Calculated properties

DFT-r2SCAN predicts that tetragonal CuRh2O4 in I4_1/amd, No. 141 has an isochoric heat capacity (50 K) of 19.6 J/(mol K), an isochoric heat capacity (100 K) of 50.4 J/(mol K), an isochoric heat capacity (200 K) of 102.9 J/(mol K), an isochoric heat capacity (298 K) of 133.0 J/(mol K), an isochoric heat capacity (600 K) of 162.4 J/(mol K) and an isochoric heat capacity (1000 K) of 170.1 J/(mol K).
r2SCAN+rVV10 predicts that In2O3-SnO2 glass (molar ratio 34.2:65.8) (remark: a learned potential made the glass) has a vibrational entropy at 300 K of 2.53 k_B per atom and a zero-point energy of 64.7 meV/atom.
DFT-r2SCAN predicts that tetragonal MnRhCuZn in I-4m2, No. 119 has an energy above hull of 12 meV/atom, a cohesive energy of 3.84 eV/atom, a states at Fermi level of 0.18 per eV per atom, an unenhanced Sommerfeld coefficient of 1.72 mJ/(mol K²) and a density of 9.05 g/cm³.
PBEsol+DMFT gives rhombohedral V5C4N in R-3m, No. 166 (in the Nb5C4N lattice) an electronic heat capacity coefficient γ of 31.34 mJ/(mol K²).
DFT-r2SCAN predicts that triclinic Fe7Al12 in P-1, No. 2 has an energy above hull of 23 meV/atom, a cohesive energy of 4.22 eV/atom, a states at Fermi level of 0.38 per eV per atom, an unenhanced Sommerfeld coefficient of 16.9 mJ/(mol K²) and a density of 4.61 g/cm³.
PBEsol+DMFT gives MgYCo2Cu2 in Imm2 an electronic heat capacity coefficient γ of 40.914 mJ/(mol K²).
r2SCAN+rVV10 predicts that Ta2O5–La2O3–HfO2 glass (42 mol% Ta2O5, 26.1 mol% La2O3, 31.9 mol% HfO2) (remark: a learned potential made the glass) has a vibrational entropy at 300 K of 2.63 k_B per atom and a zero-point energy of 65.8 meV/atom.
r2SCAN+rVV10 predicts that Cs2AgI in Cmcm has an energy above hull of 91 meV/atom, a cohesive energy of 2.36 eV/atom, a states at Fermi level of 0.11 per eV per atom, an unenhanced Sommerfeld coefficient of 1.04 mJ/(mol K²), a density of 4.15 g/cm³ and a formation energy with spin-orbit coupling of -0.803 eV/atom.